First-principles data

- Tl2Ca2US6 (space group C2/m): r²SCAN+rVV10 E_form -1.5 eV/atom
- monoclinic YMg7C8N16 (space group No. 12), middle pair: HISS (remark: doubtful: it includes the strain energy of another functional's geometry) E(pair) − E(isolated defects) -2.654 eV
- monoclinic CsRh5Te8 (space group No. 12): r²SCAN+rVV10 electron occupation of the 5p subshell per cesium atom 6.0, occupied Cs 5p band center relative to the Fermi level -9.70 eV, electron occupation of the 4d subshell per rhodium atom 8.3, occupied Rh 4d band center relative to the Fermi level -2.85 eV, electron occupation of the 5s subshell per tellurium atom 1.8, occupied Te 5s band center relative to the Fermi level -11.89 eV
- Al(111) covered by Ir4Si5(10-1): r²SCAN+rVV10 work of separation 2.67 J/m2, closest atomic contact across the interface 2.46 Å, contact potential difference (CPD) 0.52 eV
- TaON(111) covered by LaCd(100): r²SCAN+rVV10 closest atomic contact across the interface 2.34 Å, potential step due to the interface dipole -1.59 eV
- monoclinic Bi2InCrO6 (space group No. 14): HSE06 theoretical smallest direct gap 2.81 eV, theoretical fundamental gap including spin–orbit effects 2.61 eV
- monoclinic CsTl2U3Se8 (space group No. 8): r²SCAN+rVV10 net spin moment 0.4 Bohr magnetons per atom
- orthorhombic RuIr3O8 (space group No. 71): r2SCAN % change in a per 1% change in cell volume 0.18, per cent change in b-axis length for a unit-cell volume change of 1 per cent 0.40, percent expansion of the c axis for 1% volume expansion 0.42
- monoclinic Sr2Zn2As3 (001) (space group No. 12), outermost layer Sr, subsurface As: r2SCAN theoretical surface electronic gap 0.00 eV
- monoclinic SrCePuN3 (space group No. 11): r2SCAN Ce-projected spin moment magnitude from a calculation with spin-orbit coupling 0.27 μ_B, Pu-projected spin moment magnitude from a calculation with spin-orbit coupling 3.82 μ_B, N-projected spin moment magnitude from a calculation with spin-orbit coupling 0.10 μ_B, total spin moment (SOC included) 4.84 μB per formula unit
- Y3NiO6 (space group P-1): r²SCAN+U site magnetic moment (max.) 0.94 μ_B, magnetic polarization J 0.00 T, ferromagnetic stabilization energy relative to the lowest competing magnetic order -1 meV per magnetic atom
- Rh2O3(III)-type indium oxide, 600 K: r2SCAN lattice contribution to the thermal conductivity along a within one grain of size 100 nm 3.7 W/m·K, grain-interior phonon thermal conductivity parallel to b at 100 nm grain size 3.4 W/m·K, lattice thermal conductivity along the c axis within a single 100 nm grain 3.1 W/m·K
- Bi2ZnO4 (space group C2/m): r²SCAN+rVV10 energy per unit area required to peel a layer from the bulk 34.6 meV/Å^2, energy of exfoliation 85 meV atom⁻¹, monolayer IP 5.03 eV, monolayer EA 2.34 eV
- tetragonal HfTaSe (space group No. 129): r²SCAN+rVV10 cell volume per atom 20 Å³ per atom
- monoclinic Fr5TlF6 (space group No. 12): r2SCAN me* (DOS) 3.2 m0, effective density of states in the conduction band at 300 K 1.4e+20 per cm³, E_CB2 − E_CB1 0.29 eV, mh* 7.9 m0, m*_DOS,h 12 m0, effective density of states in the valence band at 300 K 1.1e+21 per cm³
- Al2GeO5 (space group Pnnm), ion: Ag, by: interstitial, directions: 1: r²SCAN (on a learned potential's structures, which DFT didn't relax again where its forces were small, with any size correction from that potential's own relaxations) interstitial Ag migration barrier along the lowest-energy path 3.01 eV
- ErNiSb(110) covered by hexagonal NbN(10-10): r²SCAN+rVV10 (remark: this method failed a lab check: work of separation) work of separation 1.68 J/m2
- HfSiO4 (space group I41/amd): r2SCAN lowest Γ-point phonon frequency excluding acoustic modes (imaginary reported as negative) 144.5 cm^-1, mean high-frequency relative permittivity 3.707, n∞ (orientational average) 1.925, birefringence (ne − no) 0.053; vs measured: HfSiO4 (phase not stated): electronic permittivity = 3.8
- amorphous Co27Ni54Zr19 alloy: r2SCAN (remark: a learned potential made the glass) mass density (ρ) 8.47 g/cm3
- hexagonal CaNb3S6 (space group No. 182): r2SCAN nearest-neighbour bond length d(Nb–S) 2.48 Å, nearest-neighbour bond length d(Ca–S) 2.81 Å
- hexagonal PdPtGe (10-10) (space group No. 186), d_slab = 14.2 Å: r²SCAN+SOC (remark: doubtful: it includes the strain energy of another functional's geometry) surface energy 1.7 J/m2
- triclinic Ba4Mn4MoO3(PO4)(P2O7)3 (space group No. 1): r²SCAN+U cell volume per atom 13 Å³ per atom
- trigonal SnSiTe3 (space group No. 162): r²SCAN+rVV10 shear modulus G 12 GPa, tensile modulus 32 GPa
- tetragonal K2Li2TiS4 (space group No. 132): r2SCAN average Bader charge of K 0.85 e, average Bader charge of Li 0.88 e, average Bader charge of Ti 1.75 e, average Bader charge of S -1.30 e